compound & space group & method & result \\
\hline
Ti3Ta2Nb3 & Immm & r²SCAN & energy above hull (E_hull) 79 meV per atom; cohesive energy (E_coh) 6.08 eV/atom; electronic density of states at the Fermi level N(E_F) 1.40 per eV per atom; band-structure Sommerfeld coefficient γ_band 26.40 mJ/(mol K²); density ρ 9.14 g/cm³; heat of formation with spin-orbit effects included 0.073 eV/atom \\
Sc5Hf & Amm2 & r²SCAN & energy above hull (E_hull) 32 meV per atom; cohesive energy (E_coh) 4.39 eV/atom; electronic density of states at the Fermi level N(E_F) 1.10 per eV per atom; band-structure Sommerfeld coefficient γ_band 15.48 mJ/(mol K²); density ρ 4.59 g/cm³; heat of formation with spin-orbit effects included 0.029 eV/atom \\
Sr2Pd6As5 & I4/mmm & r²SCAN & energy above hull (E_hull) 33 meV per atom; cohesive energy (E_coh) 3.99 eV/atom; electronic density of states at the Fermi level N(E_F) 0.48 per eV per atom; band-structure Sommerfeld coefficient γ_band 14.6 mJ/(mol K²); density ρ 7.93 g/cm³ \\
Lu2Ni2In & P4/mbm & r²SCAN & energy above hull (E_hull) 28 meV per atom; cohesive energy (E_coh) 4.60 eV/atom; electronic density of states at the Fermi level N(E_F) 0.53 per eV per atom; band-structure Sommerfeld coefficient γ_band 6.25 mJ/(mol K²); density ρ 10.42 g/cm³ \\